Task: estimate the r2SCAN result for low-temperature LaIr2Si2.
Answer: isochoric heat capacity CV at T = 50 K 31.0 J/(mol K), isochoric heat capacity CV at T = 100 K 67.0 J/(mol K), isochoric heat capacity CV at T = 200 K 100.5 J/(mol K), isochoric heat capacity CV at T = 298 K 112.5 J/(mol K), isochoric heat capacity CV at T = 600 K 121.5 J/(mol K) and isochoric heat capacity CV at T = 1000 K 123.5 J/(mol K)

Q: What does r2SCAN give for intermetallic IrSn2 (space group Fm-3m, no. 225)?
A: The isochoric heat capacity CV at T = 50 K is 31.8 J/(mol K), the isochoric heat capacity CV at T = 100 K is 57.6 J/(mol K), the isochoric heat capacity CV at T = 200 K is 69.9 J/(mol K), the isochoric heat capacity CV at T = 298 K is 72.6 J/(mol K), the isochoric heat capacity CV at T = 600 K is 74.4 J/(mol K) and the isochoric heat capacity CV at T = 1000 K is 74.7 J/(mol K).

Q: What does r2SCAN give for barium indium niobium oxide (Ba4InNbO8) (space group Cmmm, no. 65)?
A: The isochoric heat capacity CV at T = 50 K is 80 J/(mol K), the isochoric heat capacity CV at T = 100 K is 168 J/(mol K), the isochoric heat capacity CV at T = 200 K is 259 J/(mol K), the isochoric heat capacity CV at T = 298 K is 298 J/(mol K), the isochoric heat capacity CV at T = 600 K is 335 J/(mol K) and the isochoric heat capacity CV at T = 1000 K is 343 J/(mol K).

Task: estimate the r²SCAN+rVV10 result for Y2Bi4S9 (space group P-3c1).
Answer: isochoric heat capacity CV at T = 50 K 129 J/(mol K), isochoric heat capacity CV at T = 100 K 243 J/(mol K), isochoric heat capacity CV at T = 200 K 328 J/(mol K), isochoric heat capacity CV at T = 298 K 352 J/(mol K), isochoric heat capacity CV at T = 600 K 369 J/(mol K) and isochoric heat capacity CV at T = 1000 K 372 J/(mol K)

Q: What does r2SCAN give for Tb(SeO3)Cl (space group Pnma)?
A: The isochoric heat capacity CV at T = 50 K is 36.0 J/(mol K), the isochoric heat capacity CV at T = 100 K is 70.2 J/(mol K), the isochoric heat capacity CV at T = 200 K is 103.8 J/(mol K), the isochoric heat capacity CV at T = 298 K is 120.6 J/(mol K), the isochoric heat capacity CV at T = 600 K is 139.8 J/(mol K) and the isochoric heat capacity CV at T = 1000 K is 145.8 J/(mol K).

Q: What does r²SCAN+rVV10 give for Mn(SeO4)2 (space group C2/m, no. 12)?
A: The isochoric heat capacity CV at T = 50 K is 38 J/(mol K), the isochoric heat capacity CV at T = 100 K is 85 J/(mol K), the isochoric heat capacity CV at T = 200 K is 153 J/(mol K), the isochoric heat capacity CV at T = 298 K is 195 J/(mol K), the isochoric heat capacity CV at T = 600 K is 246 J/(mol K) and the isochoric heat capacity CV at T = 1000 K is 263 J/(mol K).

Q: What does r2SCAN give for n = 3 Ruddlesden-Popper Ca4Ti3O10?
A: The isochoric heat capacity CV at T = 50 K is 37 J/(mol K), the isochoric heat capacity CV at T = 100 K is 129 J/(mol K), the isochoric heat capacity CV at T = 200 K is 267 J/(mol K), the isochoric heat capacity CV at T = 298 K is 333 J/(mol K), the isochoric heat capacity CV at T = 600 K is 396 J/(mol K) and the isochoric heat capacity CV at T = 1000 K is 413 J/(mol K).
Measurements on it find a heat capacity of 337.76 J/(mol K) (298 K).

Q: What does r²SCAN+rVV10 give for cesium hafnium sulfide (Cs2HfS3) (space group Cmcm, no. 63)?
A: The isochoric heat capacity CV at T = 50 K is 69.6 J/(mol K), the isochoric heat capacity CV at T = 100 K is 103.2 J/(mol K), the isochoric heat capacity CV at T = 200 K is 131.4 J/(mol K), the isochoric heat capacity CV at T = 298 K is 140.4 J/(mol K), the isochoric heat capacity CV at T = 600 K is 147.0 J/(mol K) and the isochoric heat capacity CV at T = 1000 K is 148.8 J/(mol K).

Q: What does r2SCAN give for Ta3B2 (space group P4/mbm)?
A: The isochoric heat capacity CV at T = 50 K is 16.0 J/(mol K), the isochoric heat capacity CV at T = 100 K is 48.0 J/(mol K), the isochoric heat capacity CV at T = 200 K is 82.0 J/(mol K), the isochoric heat capacity CV at T = 298 K is 100.0 J/(mol K), the isochoric heat capacity CV at T = 600 K is 117.0 J/(mol K) and the isochoric heat capacity CV at T = 1000 K is 122.0 J/(mol K).

Q: What does r²SCAN+rVV10 give for Ba4SbAsO (space group I4mm, no. 107)?
A: The isochoric heat capacity CV at T = 50 K is 97.3 J/(mol K), the isochoric heat capacity CV at T = 100 K is 139.3 J/(mol K), the isochoric heat capacity CV at T = 200 K is 162.4 J/(mol K), the isochoric heat capacity CV at T = 298 K is 168.7 J/(mol K), the isochoric heat capacity CV at T = 600 K is 172.9 J/(mol K) and the isochoric heat capacity CV at T = 1000 K is 174.3 J/(mol K).

Q: What does r2SCAN give for ilmenite MgSnO3?
A: The isochoric heat capacity CV at T = 50 K is 8.0 J/(mol K), the isochoric heat capacity CV at T = 100 K is 29.5 J/(mol K), the isochoric heat capacity CV at T = 200 K is 70.5 J/(mol K), the isochoric heat capacity CV at T = 298 K is 93.0 J/(mol K), the isochoric heat capacity CV at T = 600 K is 115.0 J/(mol K) and the isochoric heat capacity CV at T = 1000 K is 121.0 J/(mol K).

Q: What does r²SCAN+rVV10 give for vacancy-ordered double perovskite Cs2TeI6?
A: The isochoric heat capacity CV at T = 50 K is 166.5 J/(mol K), the isochoric heat capacity CV at T = 100 K is 204.3 J/(mol K), the isochoric heat capacity CV at T = 200 K is 218.7 J/(mol K), the isochoric heat capacity CV at T = 298 K is 222.3 J/(mol K), the isochoric heat capacity CV at T = 600 K is 224.1 J/(mol K) and the isochoric heat capacity CV at T = 1000 K is 224.1 J/(mol K).